First-principles data

ZnGeAsP (I2₁2₁2₁), hole transport by r2SCAN + spin-orbit coupling (remark: The undoped crystal's own electrons and holes change the coefficient by 10 μV/K or more up to 10¹⁸ per cm³ at 900 K, and the second set's often at heavier doping and lower temperature too. Those values hang on the gap, and on giving electrons and holes the same relaxation time. r2SCAN usually makes a gap too narrow. HSE06 gives these bands a gap of 1.60 eV) => Seebeck coefficient at 900 K (doping 1e+18 per cm³) 639 μV/K, Seebeck coefficient at 900 K (doping 1e+19 per cm³) 453 μV/K, Seebeck coefficient at 900 K (doping 1e+20 per cm³) 265 μV/K, Seebeck coefficient at 900 K (doping 1e+21 per cm³) 113 μV/K
orthorhombic FeSi₂, n-type carriers by r2SCAN + spin-orbit coupling (remark: The undoped crystal's own electrons and holes change the coefficient by 10 μV/K or more up to 10¹⁸ per cm³ at 600 K and up to 10¹⁹ at 900 K, and the second set's often at heavier doping and lower temperature too. Those values, of which some even have their sign reversed, hang on the gap, and on giving electrons and holes the same relaxation time. HSE06 gives these bands a gap of 1.60 eV) => Seebeck coefficient at 900 K (doping 1e+18 per cm³) 116 μV/K, Seebeck coefficient at 900 K (doping 1e+19 per cm³) -525 μV/K, Seebeck coefficient at 900 K (doping 1e+20 per cm³) -455 μV/K, Seebeck coefficient at 900 K (doping 1e+21 per cm³) -259 μV/K
RbNdO₂ (R3̄m), hole transport by r2SCAN + spin-orbit coupling => Seebeck coefficient at 900 K (doping 1e+18 per cm³) 921 μV/K, Seebeck coefficient at 900 K (doping 1e+19 per cm³) 723 μV/K, Seebeck coefficient at 900 K (doping 1e+20 per cm³) 524 μV/K, Seebeck coefficient at 900 K (doping 1e+21 per cm³) 326 μV/K
SbP₃O₉ (Cc), hole transport by HSE06 + spin-orbit coupling (remark: The holes are so heavy that they may hop rather than move in bands, which the calculation assumes) => Seebeck coefficient at 900 K (doping 1e+18 per cm³) 790 μV/K, Seebeck coefficient at 900 K (doping 1e+19 per cm³) 592 μV/K, Seebeck coefficient at 900 K (doping 1e+20 per cm³) 392 μV/K, Seebeck coefficient at 900 K (doping 1e+21 per cm³) 188 μV/K
MgC₂S₂O₆F₆ (R3̄), n-type carriers by r2SCAN + spin-orbit coupling => Seebeck coefficient at 900 K (doping 1e+18 per cm³) -641 μV/K, Seebeck coefficient at 900 K (doping 1e+19 per cm³) -443 μV/K, Seebeck coefficient at 900 K (doping 1e+20 per cm³) -247 μV/K, Seebeck coefficient at 900 K (doping 1e+21 per cm³) -83 μV/K
ScInO₃ (P6₃/mmc), n-type carriers by HSE06 + spin-orbit coupling => Seebeck coefficient at 900 K (doping 1e+18 per cm³) -492 μV/K, Seebeck coefficient at 900 K (doping 1e+19 per cm³) -297 μV/K, Seebeck coefficient at 900 K (doping 1e+20 per cm³) -125 μV/K
CdIn4As4Se (R3m), holes by r2SCAN + spin-orbit coupling (remark: The undoped crystal's own electrons and holes change the coefficient by 10 μV/K or more up to 10¹⁸ per cm³ at 300 K, up to 10¹⁹ at 600 K and up to 10²⁰ at 900 K, and the second set's often at heavier doping and lower temperature too. Those values, of which some even have their sign reversed, hang on the gap, and on giving electrons and holes the same relaxation time. r2SCAN usually makes a gap too narrow. HSE06 gives these bands a gap of 0.35 eV) => Seebeck coefficient at 900 K (doping 1e+18 per cm³) -96 μV/K, Seebeck coefficient at 900 K (doping 1e+20 per cm³) 197 μV/K, Seebeck coefficient at 900 K (doping 1e+21 per cm³) 99 μV/K
Ca₂ZnO₃ (Immm), n-type carriers by HSE06 + spin-orbit coupling => Seebeck coefficient at 900 K (doping 1e+18 per cm³) -510 μV/K, Seebeck coefficient at 900 K (doping 1e+19 per cm³) -315 μV/K, Seebeck coefficient at 900 K (doping 1e+20 per cm³) -138 μV/K
Ca₃V₂O₈ (R3̄m), n-type carriers by r2SCAN + spin-orbit coupling => Seebeck coefficient at 900 K (doping 1e+18 per cm³) -815 μV/K, Seebeck coefficient at 900 K (doping 1e+19 per cm³) -616 μV/K, Seebeck coefficient at 900 K (doping 1e+20 per cm³) -418 μV/K, Seebeck coefficient at 900 K (doping 1e+21 per cm³) -222 μV/K
β-Cd₃TeO₆, hole transport by HSE06 + spin-orbit coupling => Seebeck coefficient at 900 K (doping 1e+18 per cm³) 854 μV/K, Seebeck coefficient at 900 K (doping 1e+19 per cm³) 656 μV/K, Seebeck coefficient at 900 K (doping 1e+20 per cm³) 458 μV/K, Seebeck coefficient at 900 K (doping 1e+21 per cm³) 260 μV/K
beta-KSiH₃, hole transport by r2SCAN + spin-orbit coupling => Seebeck coefficient at 900 K (doping 1e+18 per cm³) 750 μV/K, Seebeck coefficient at 900 K (doping 1e+19 per cm³) 552 μV/K, Seebeck coefficient at 900 K (doping 1e+20 per cm³) 353 μV/K, Seebeck coefficient at 900 K (doping 1e+21 per cm³) 153 μV/K
BaSr₂Ti₂O₇ (I4/mmm), n-type carriers by r2SCAN + spin-orbit coupling => Seebeck coefficient at 900 K (doping 1e+18 per cm³) -656 μV/K, Seebeck coefficient at 900 K (doping 1e+19 per cm³) -458 μV/K, Seebeck coefficient at 900 K (doping 1e+20 per cm³) -261 μV/K, Seebeck coefficient at 900 K (doping 1e+21 per cm³) -81 μV/K